- C20H13Br2P in P-1, triclinic: r2SCAN+rVV10 effective hole mass along a direction 6 degrees from the crystallographic b axis 5.0 mₑ, m* of holes at 19° from the normal to (100) 19 mₑ, valence-band hole effective mass at an angle of 8° to the reciprocal axis c* 27 mₑ
- C4H4CuN4O6 in Pmna, orthorhombic: r2SCAN+rVV10 hole effective mass along c 20 mₑ, b-axis hole effective mass 23 mₑ
- KNiIrCl6 in P312, trigonal: r2SCAN+U+rVV10 m_h* (ab plane) 5.8 mₑ, hole effective mass along c 7.6 mₑ
- FrLi2P in Pmmn: r2SCAN+rVV10 hole effective mass along a 0.33 mₑ, b-axis hole effective mass 0.89 mₑ
- ScPuI6 in C2/m: r2SCAN+rVV10 effective mass of holes at 14° to the c-axis 36 mₑ
- CsCuTe in C2/m, monoclinic: r2SCAN+rVV10 b-axis hole effective mass 0.17 mₑ, effective mass of holes at 2° to the c-axis 9.3 mₑ, m* of holes at 2° from the normal to (100) 25 mₑ
- Na3Sc3CrO8 in R-3m: r2SCAN+U m_h* (ab plane) 4.0 mₑ
- Sr2ZrVO6 in P21/c, monoclinic: r2SCAN+U valence-band hole effective mass at an angle of 2° to the reciprocal axis c* 3.5 mₑ, b-axis hole effective mass 8.5 mₑ, effective hole mass along a direction 2° from the a axis 11 mₑ
- Tl5Te2Br in I4/mcm, tetragonal: r2SCAN+rVV10 m_h* (ab plane) 0.25 mₑ, hole effective mass along c 0.23 mₑ
- K3CrPu2S6 in C2/m, monoclinic: DFT-r2SCAN effective hole mass along a direction 3° from the a axis 1.1 mₑ, b-axis hole effective mass 6.6 mₑ, valence-band hole effective mass at an angle of 3° to the reciprocal axis c* 19 mₑ
- PbAc2I2 in R-3m, rhombohedral: r2SCAN+rVV10 m_h* (ab plane) 1.1 mₑ, hole effective mass along c 12 mₑ
- KBa2RhH8 in P-3m1, trigonal: DFT-r2SCAN m_h* (ab plane) 0.54 mₑ, hole effective mass along c 0.76 mₑ
- Ba2LuO3Br in P4/nmm, tetragonal: DFT-r2SCAN m_h* (ab plane) 1.3 mₑ
- KCa2NpBr8 in P2/m: r2SCAN+rVV10 [10−1] hole mass 25 mₑ, effective hole mass 3° away from the [101] direction 40 mₑ
- C5H6N4OS in C2/c, monoclinic: r2SCAN+rVV10 effective mass of holes normal to the (100) plane 7.5 mₑ, hole effective mass along c 13 mₑ, b-axis hole effective mass 15 mₑ
- Ag2CdO4 in I41/a, tetragonal: DFT-r2SCAN m_h* (ab plane) 4.0 mₑ, hole effective mass along c 9.2 mₑ
- ilmenite-type LiAsO3 in R-3, rhombohedral: DFT-r2SCAN m_h* (ab plane) 6.7 mₑ, hole effective mass along c 3.2 mₑ
- LaCuSe2 in P21/c: DFT-r2SCAN valence-band hole effective mass at an angle of 32° to the reciprocal axis c* 0.22 mₑ, effective hole mass along a direction 32° from the a axis 0.93 mₑ, b-axis hole effective mass 1.7 mₑ
- HgAlSeBr in P3m1, trigonal: r2SCAN+rVV10 m_h* (ab plane) 0.63 mₑ, hole effective mass along c 1.5 mₑ
- KTl2YBr6 in R3, rhombohedral: r2SCAN+rVV10 m_h* (ab plane) 4.5 mₑ, hole effective mass along c 11 mₑ
- NaTbP2S6 in P-1, triclinic: DFT-r2SCAN effective hole mass 5° away from the [11−1] direction 1.1 mₑ, effective hole mass 15° away from the [111] direction 2.6 mₑ, effective hole mass 14° away from the [1−10] direction 9.6 mₑ
- RbTiF5 in Imma, orthorhombic: DFT-r2SCAN b-axis hole effective mass 3.3 mₑ, hole effective mass along c 3.4 mₑ
- Cu2CoF9 in C2/m, monoclinic: r2SCAN+U hole effective mass along a 6.0 mₑ, b-axis hole effective mass 21 mₑ
- NiSn3(PO4)4 in Pm, monoclinic: r2SCAN+U b-axis hole effective mass 0.76 mₑ, effective hole mass along a direction 3° from the a axis 6.5 mₑ